DFT-r2SCAN gives LiN (Immm) a mean Bader charge (Li) of 0.88 e and a mean Bader charge (N) of -0.88 e.
r2SCAN+rVV10 predicts that C12H9ClN2O4 (P-1) has a mean Bader charge (C) of 0.17 e, a mean Bader charge (H) of 0.16 e, a mean Bader charge (O) of -1.05 e, a mean Bader charge (N) of -1.32 e and a mean Bader charge (Cl) of 3.29 e.
r2SCAN+rVV10 predicts that C4H3O2N2I (P2_1) has a mean Bader charge (C) of 0.95 e, a mean Bader charge (H) of 0.41 e, a mean Bader charge (O) of -1.26 e, a mean Bader charge (N) of -1.34 e and a mean Bader charge (I) of 0.18 e.
DFT-r2SCAN predicts that Y4AsP2S (P2/m) has a mean Bader charge (Y) of 1.83 e, a mean Bader charge (As) of -1.86 e, a mean Bader charge (P) of -1.96 e and a mean Bader charge (S) of -1.55 e.
DFT-r2SCAN predicts that Ba2NiPd3Sb4 (P-4m2) has a mean Bader charge (Ba) of 1.29 e, a mean Bader charge (Ni) of -0.17 e, a mean Bader charge (Pd) of -0.63 e and a mean Bader charge (Sb) of -0.13 e.
r2SCAN+rVV10 predicts that C12H14AgN7O3 (C2/c) has a mean Bader charge (Ag) of 0.62 e, a mean Bader charge (C) of 0.56 e, a mean Bader charge (O) of -0.58 e, a mean Bader charge (N) of -0.96 e and a mean Bader charge (H) of 0.08 e.
DFT-r2SCAN predicts that V2Rh (C2/m) has a mean Bader charge (V) of 0.65 e and a mean Bader charge (Rh) of -1.30 e.
DFT-r2SCAN gives FrPbF3 (R3c) a mean Bader charge (Fr) of 0.93 e, a mean Bader charge (Pb) of 1.56 e and a mean Bader charge (F) of -0.83 e.
DFT-r2SCAN gives Pd2InSb (P-6m2) a mean Bader charge (Pd) of -0.54 e, a mean Bader charge (In) of 0.69 e and a mean Bader charge (Sb) of 0.39 e.
DFT-r2SCAN gives Sc6CrGa2 (P-62m) a mean Bader charge (Sc) of 1.23 e, a mean Bader charge (Cr) of -2.85 e and a mean Bader charge (Ga) of -2.26 e.
r2SCAN+rVV10 predicts that Ca2Ga2O2Se3 (P-3m1) has a mean Bader charge (Ca) of 1.54 e, a mean Bader charge (Ga) of 1.32 e, a mean Bader charge (O) of -1.38 e and a mean Bader charge (Se) of -0.99 e.
DFT-r2SCAN predicts that HfNb3Mn4 (P4/mmm) has a mean Bader charge (Hf) of 1.21 e, a mean Bader charge (Nb) of 0.68 e and a mean Bader charge (Mn) of -0.81 e.
DFT-r2SCAN gives Sr3Pt3Al (Cmcm) a mean Bader charge (Sr) of 1.32 e, a mean Bader charge (Pt) of -1.78 e and a mean Bader charge (Al) of 1.38 e.
DFT-r2SCAN gives CuAgIn2 (Imm2) a mean Bader charge (Cu) of -0.20 e, a mean Bader charge (Ag) of -0.30 e and a mean Bader charge (In) of 0.25 e.
r2SCAN+rVV10 predicts that Rb2CuScCl6 (Fm-3m) has a mean Bader charge (Rb) of 0.88 e, a mean Bader charge (Cu) of 0.75 e, a mean Bader charge (Sc) of 1.98 e and a mean Bader charge (Cl) of -0.75 e.
DFT-r2SCAN gives Cu2PdSe3 (C2/m) a mean Bader charge (Cu) of 0.43 e, a mean Bader charge (Pd) of 0.26 e and a mean Bader charge (Se) of -0.38 e.
r2SCAN+rVV10 gives Cd2Sn2AsP3 (C2) a mean Bader charge (Cd) of 0.62 e, a mean Bader charge (Sn) of 1.00 e, a mean Bader charge (As) of -0.71 e and a mean Bader charge (P) of -0.84 e.
DFT-r2SCAN gives MgCm2IrO6 (P2_1/c) a mean Bader charge (Mg) of 1.76 e, a mean Bader charge (Cm) of 2.13 e, a mean Bader charge (Ir) of 1.67 e and a mean Bader charge (O) of -1.28 e.
DFT-r2SCAN gives V4Ir5Al (P4/mmm) a mean Bader charge (V) of 1.23 e, a mean Bader charge (Ir) of -1.43 e and a mean Bader charge (Al) of 2.24 e.
DFT-r2SCAN gives LiNbTe3O12 (P2) a mean Bader charge (Li) of 0.92 e, a mean Bader charge (Nb) of 2.90 e, a mean Bader charge (Te) of 3.44 e and a mean Bader charge (O) of -1.18 e.
DFT-r2SCAN gives fluoride garnet Na3Li3In2F12 a mean Bader charge (Na) of 0.91 e, a mean Bader charge (Li) of 0.91 e, a mean Bader charge (In) of 2.18 e and a mean Bader charge (F) of -0.82 e.
DFT-r2SCAN predicts that orthorhombic perovskite NdRhO3 has a mean Bader charge (Nd) of 2.22 e, a mean Bader charge (Rh) of 1.30 e and a mean Bader charge (O) of -1.17 e.
DFT-r2SCAN gives Cs6Au5Br (C2/m) a mean Bader charge (Cs) of 0.80 e, a mean Bader charge (Au) of -0.79 e and a mean Bader charge (Br) of -0.84 e.
DFT-r2SCAN gives BaAg2ZnAl (Imm2) a mean Bader charge (Ba) of 1.26 e, a mean Bader charge (Ag) of -0.64 e, a mean Bader charge (Zn) of -0.45 e and a mean Bader charge (Al) of 0.47 e.